r2SCAN with HSE06 band edges gives Zn on the Sr site in SrZnAsF (P4/nmm, tetragonal) a no. of unpaired e⁻ (charge 0) of 0.00, a no. of unpaired e⁻ (charge -1) of 1 and a no. of unpaired e⁻ (charge -2) of 0.00.
r2SCAN with HSE06 band edges gives interstitial O in Ca2Hf7O16 (R-3) a no. of unpaired e⁻ (charge +2) of 0.00, a no. of unpaired e⁻ (charge +1) of 1, a no. of unpaired e⁻ (charge 0) of 0.00 and a no. of unpaired e⁻ (charge -2) of 0.00.
r2SCAN with HSE06 band edges gives Zr on the Sr site in ordered SrZr0.75Ti0.25O3 (P-1, triclinic) (site 2i at 0.5 0.98 0.74) (remark: further charges may be stable) a no. of unpaired e⁻ (charge +2) of 0.00 and a no. of unpaired e⁻ (charge +1) of 1.
r2SCAN with HSE06 band edges predicts that Ce on U's site in UO3 (Pm-3m) (remark: The perfect crystal gains by a distortion that a defect or a carrier set off in another calculation, so it is probably unstable at 0 K, and these numbers are for the undistorted form) has a no. of unpaired e⁻ (charge +1) of 1, a no. of unpaired e⁻ (charge 0) of 0.00 and a no. of unpaired e⁻ (charge -2) of 0.00.